Calculated properties

Q: What does r2SCAN give for La<sub>3</sub>Pt<sub>4</sub>Al<sub>2</sub> (C2/m, no. 12)?
A: The mean atomic volume is 22.4 Å^3/atom.

Task: estimate the r²SCAN + spin-orbit coupling result for holes in Cd<sub>3</sub>ZnSe<sub>4</sub> (P-43m, no. 215).
Answer: peak relaxation-time-normalized power factor at 300 K 7.1 ×10¹⁰ W/(m K² s), peak relaxation-time-normalized power factor at 600 K 27 ×10¹⁰ W/(m K² s) and peak relaxation-time-normalized power factor at 900 K 54 ×10¹⁰ W/(m K² s)

Q: What does r²SCAN+U give for CrVMoO<sub>6</sub> (P4<sub>2</sub>nm, no. 102)?
A: The conduction-band effective mass parallel to the ab plane is 1.2 m₀ and the m<sub>e</sub>*[001] is 0.87 m₀.

Task: estimate the HSE12s result for hexagonal-diamond Ge (P63/mmc) (+1.5% biaxial strain in the (11-20) plane).
Answer: computed smallest valence-to-conduction band gap at the same k-point 0.392 eV

Q: What does r²SCAN+rVV10 give for Ca(NH<sub>3</sub>)<sub>2</sub>Br<sub>2</sub> (C2/m, no. 12)?
A: The unsigned quadrupole coupling constant (QCC) of N is 3.46 MHz, the max. NQR freq. (N) is 2.63 MHz, the V<sub>zz</sub>(Br) is -5.42 ×10²¹ V/m², the quadrupole asymmetry parameter for bromine is 0.23, the unsigned quadrupole coupling constant (QCC) of Br is 40.5 MHz and the max. NQR freq. (Br) is 20.4 MHz.

Q: What does r2SCAN give for MgRh2Ga4 (P42/mnm)?
A: The (ρλ)_max (worst transport axis) is 19.2 ×10⁻¹⁶ Ω m².

Q: What does r²SCAN with HSE06 band edges give for Mg substituting for Ga (Mg<sub>Ga</sub>) in GaAl<sub>2</sub>N<sub>3</sub> (Cc, no. 9) (at the chemical potential limit most favorable to the defect) (remark: further charges may be stable)?
A: The formation energy at the VBM for charge state 0 is 2.14 eV and the formation energy at the VBM for charge state -1 is 3.13 eV.

Q: What does HSE06 + spin-orbit coupling give for 4H-SnSe<sub>2</sub> (P6<sub>3</sub>mc, no. 186)?
A: The undoped thermopower S at 600 K with relaxation time inversely proportional to the DOS is -866 μV K⁻¹ and the undoped thermopower S at 900 K with relaxation time inversely proportional to the DOS is -597 μV K⁻¹.

Task: estimate the r2SCAN result for Y<sub>3</sub>Pd<sub>2</sub>Si<sub>4</sub> (C2/m, no. 12).
Answer: rigidity modulus 53.9 GPa, modulus of elasticity 139 GPa, Poisson ratio 0.29, density 5.55 g/cm3, bulk modulus B 103 GPa and universal elastic anisotropy index 0.33

Task: estimate the r2SCAN result for TlPuV<sub>2</sub>O<sub>8</sub> (C2/m, no. 12).
Answer: computed direct band gap 1.25 eV

Task: estimate the r²SCAN + spin-orbit coupling result for holes in C<sub>4</sub>H<sub>8</sub>BNaO<sub>4</sub> (C2/c, no. 15).
Answer: peak relaxation-time-normalized power factor at 300 K 8.1 ×10¹⁰ W/(m K² s), peak relaxation-time-normalized power factor at 600 K 11 ×10¹⁰ W/(m K² s) and peak relaxation-time-normalized power factor at 900 K 11 ×10¹⁰ W/(m K² s)

Q: What does r2SCAN give for InAl<sub>2</sub>F<sub>9</sub> (P321, no. 150)?
A: The powder d<sub>eff</sub> is 0.15 pm/V, the largest nonlinear optical coefficient d with fundamental and second harmonic polarised in the same direction is 0.21 pm/V and the Miller's delta is 0.137 pm/V.

Q: What does r²SCAN+rVV10 give for SrSnS2 (Pmn21)?
A: The C11 is 94.2 GPa, the C12 is 16.4 GPa, the C13 is 45.0 GPa, the C22 is 116 GPa, the C23 is 15.0 GPa and the C33 is 73.9 GPa.

Q: What does r2SCAN give for YNiB<sub>4</sub> (I4/mmm, no. 139)?
A: The C11 is 402 GPa, the C12 is 110 GPa, the C13 is 61.5 GPa, the C33 is 497 GPa, the C44 is 125 GPa and the C66 is 145 GPa.

Task: estimate the r2SCAN result for the ZnWO<sub>4</sub> (001) surface (P2<sub>1</sub>/c, no. 14) (top layer O, then O and ZnW).
Answer: E<sub>surf</sub> 0.85 J/m2

Q: What does r²SCAN+rVV10 give for WSe<sub>2</sub>/PbBi<sub>2</sub>Te<sub>4</sub> bilayer?
A: The areal binding energy is 15.14 meV/Å^2 and the interlayer distance d is 3.60 angstrom.

Task: estimate the r2SCAN result for Mg<sub>3</sub>MnTa<sub>3</sub>N<sub>8</sub> (R-3m, no. 166).
Answer: abs(m<sub>spin</sub>) on Mn (SOC) 2.57 μ_B

Q: What does r2SCAN give for Ga<sub>2</sub>GeSe (I-42d, no. 122)?
A: The incompressibility is 60 GPa.

Task: estimate the r²SCAN with HSE06 band edges result for Si substituting for N (Si<sub>N</sub>) in Ba<sub>2</sub>VN<sub>3</sub> (Cmce, no. 64) (Wyckoff site 8f, x = 0, y = 0.1, z = 0.37, optimal growth conditions for forming this defect).
Answer: formation energy at the VBM for charge state -1 4.44 eV

Task: estimate the r²SCAN+rVV10 with HSE06 band edges result for Mg(0001) on AlN(10−10) (wurtzite structure).
Answer: φ<sub>Bn</sub> 2.82 eV
In the lab, Mg on AlN shows a Schottky barrier for electrons of 1.64 eV (film, counter-electrode).

Task: estimate the mBEEF result for Zn<sub>3</sub>CuO<sub>4</sub> (P-43m, no. 215).
Answer: net magnetic moment μ 0.12 μB per atom

Task: estimate the PBEsol result for InAlB<sub>2</sub>P<sub>4</sub> (Pmm2, no. 25).
Answer: lowest zone-centre optic mode frequency (negative when imaginary) 82.97 cm-1

Q: What does PBE0 give for Ca<sub>3</sub>GeF<sub>2</sub> (Cmcm, no. 63) (constrained to the Ca<sub>3</sub>SnF<sub>2</sub> lattice)?
A: The computed smallest valence-to-conduction band gap at the same k-point is 1.698 eV.

Q: What does HSE06 + spin-orbit coupling give for a Ga<sub>0.125</sub>Al<sub>0.875</sub>N/Ga<sub>0.5625</sub>Al<sub>0.4375</sub>N heterostructure, strained to GaN (0001)?
A: The CBO (Ga0.5625Al0.4375N relative to Ga0.125Al0.875N) is -0.605 eV, the computed band gap of Ga0.125Al0.875N is 4.799 eV and the computed band gap of Ga0.5625Al0.4375N is 4.003 eV.

Task: estimate the LDA result for MgCu<sub>2</sub>F<sub>6</sub> (P-31m, no. 162).
Answer: E<sub>f</sub> -2.46 eV atom⁻¹

Q: What does r2SCAN give for MgAl<sub>5</sub>S<sub>8</sub> (F-43m, no. 216)?
A: The Al 3p contribution to N(E<sub>F</sub>) in states per eV per Al atom is 0.11 and the S 3p contribution to N(E<sub>F</sub>) in states per eV per S atom is 0.047.

Task: estimate the r²SCAN+rVV10 with HSE06 band edges result for cubic KZnF<sub>3</sub>(110) covered by rhombohedral PdCoO<sub>2</sub>(01-12) (remark: this method failed a lab check: a barrier's change between two metals on one substrate).
Answer: φ<sub>Bn</sub> 2.03 eV and φ<sub>Bp</sub> 4.35 eV

Q: What does r2SCAN give for Hf<sub>2</sub>Co<sub>4</sub>Ga<sub>3</sub> (C2/m, no. 12)?
A: The C11 is 258 GPa, the C12 is 105 GPa, the C13 is 79.0 GPa, the C22 is 277 GPa, the C23 is 76.5 GPa and the C33 is 286 GPa.

Task: estimate the r2SCAN result for Ca<sub>2</sub>Co<sub>12</sub>P<sub>7</sub> (P-6, no. 174).
Answer: E<sub>f</sub> -0.63 eV atom⁻¹

Q: What does r2SCAN give for Y<sub>4</sub>PdSeS<sub>2</sub> (P2/m, no. 10)?
A: The ε<sub>2</sub>^inter(3 eV) is 5.0 and the ε<sub>2</sub>^inter(5 eV) is 5.9.

Q: What does PBEsol give for SnP (I4mm, no. 107)?
A: The density is 5.74 g/cm3, the E<sub>compound</sub> − E<sub>competing</sub> phases is 12 meV per atom and the total density of states (TDOS) at E<sub>F</sub> is 0.25 per eV per atom.
Measurements on SnP (I4mm) find a density of 5.68 g/cm³ (GeP type, tetragonal, high-pressure phase quenched to ambient, powder X-ray diffraction).

Q: What does r²SCAN+U+rVV10 give for WF<sub>5</sub> (C2/c, no. 15)?
A: The saturation magnetisation μ_0M_s is 0.14 T.